According to r²SCAN+D3(BJ), TiNb$_3$O$_8$ [P$\bar{3}$m1] (remark: another spin order may be lower) has a total spin moment of 3.0 μB/formula unit.
At the r2SCAN level, Ca$_2$BeN$_2$ [I4/mmm] shows a total spin moment of 0.00 μB/formula unit.
According to HSE12s, WCo$_7$ [Fm$\bar{3}$m] has a total spin moment of 16.17 μB/formula unit.
At the r2SCAN level, CaRu2P2 [I4/mmm] shows a total spin moment of 0.00 μB/formula unit.
At the PBEsol level, Mo$_2$IrCo [P3m1] (remark: another spin order may be lower) shows a total spin moment of 0.60 μB/formula unit.
At the PBEsol level, Sb$_2$MnFeO$_6$ [R3] (remark: not the ground state) shows a total spin moment of 7.00 μB/formula unit.
At the r²SCAN+D3(BJ) level, TaVCdBr$_6$ [Cm] (remark: another spin order may be lower) shows a total spin moment of 0.67 μB/formula unit.
According to r²SCAN+U, FeGeO$_3$(OH) [Pm] has a total spin moment of 0.00 μB/formula unit.
According to PBE, Fe6PbCSn3 [P63/mmc] (remark: another spin order may be lower) has a total spin moment of 10.93 μB/formula unit.
According to PBEsol, YFeIn5 [P4/mmm] has a total spin moment of 0.00 μB/formula unit.
At the r2SCAN level, BaCuTe$_2$O$_7$ [Ama2] shows a total spin moment of 0.00 μB/formula unit.
According to r2SCAN, Li$_2$VHO$_2$ [P$\bar{3}$m1] has a total spin moment of 0.00 μB/formula unit.
According to r2SCAN, Ta5Se8 [C2/m] has a total spin moment of 0.00 μB/formula unit.
According to HSE06, RbBi2F7 [P-3m1] has a total spin moment of 0.00 μB/formula unit.
According to r2SCAN, Sr$_4$SnO$_5$ [P2$_1$/m] has a total spin moment of 0.00 μB/formula unit.
According to r2SCAN, Sr$_2$AsI [R$\bar{3}$m] has a total spin moment of 0.00 μB/formula unit.
According to r²SCAN+rVV10, Cs2Se [P42/mnm] has a total spin moment of 0.00 μB/formula unit.
At the PBE level, AuBe5-type ZrNi5 [F-43m] shows a total spin moment of 0.59 μB/formula unit.
At the r2SCAN level, HfCoGe$_2$ [P4/nmm] shows a total spin moment of 0.00 μB/formula unit.
According to optB86b-vdW, Fe4Ir2GaSn [P-4m2] (remark: another spin order may be lower) has a total spin moment of 10.12 μB/formula unit.
At the PBEsol level, Zr$_2$CoRh$_2$Ni$_3$ [F222] (remark: another spin order may be lower) shows a total spin moment of 1.64 μB/formula unit.
According to r²SCAN+rVV10, LiAlCr$_4$Te$_8$ [F$\bar{4}$3m] has a total spin moment of 12.00 μB/formula unit.
According to r²SCAN+rVV10, Hf2N [P42/mnm] has a total spin moment of 0.00 μB/formula unit.
At the r2SCAN level, CuAmW$_2$O$_8$ [P$\bar{1}$] shows a total spin moment of 0.00 μB/formula unit.
At the r²SCAN+rVV10 level, Nb3S4 [C2/m] shows a total spin moment of 0.00 μB/formula unit.
According to r2SCAN, Cs$_2$Nb$_3$Sn$_5$Br [P$\bar{6}$m2] (remark: the magnetic order is undecided) has a total spin moment of 0.6 μB/formula unit.
According to PBE, Hf$_2$MnGa$_3$ [Pbcm] (remark: another spin order may be lower) has a total spin moment of 2.89 μB/formula unit.
According to PBE+U, Ag$_2$FeAs$_2$O$_7$ [Imma] has a total spin moment of 0.00 μB/formula unit.
At the HSE06 level, Sr$_2$Fe$_2$OS$_2$Br$_2$ [I4/mmm] (remark: another spin order may be lower) shows a total spin moment of 8.00 μB/formula unit.
At the r2SCAN level, clinoenstatite-type MgGeO$_3$ shows a total spin moment of 0.00 μB/formula unit.
At the HSE06 level, orthorhombic GdF$_3$ shows a total spin moment of 7.0 μB/formula unit.
At the HSEsol level, Pr$_2$Fe$_2$O$_3$Se$_2$ [I4/mmm] (remark: other calculations of this phase find no net moment) shows a total spin moment of 12.00 μB/formula unit.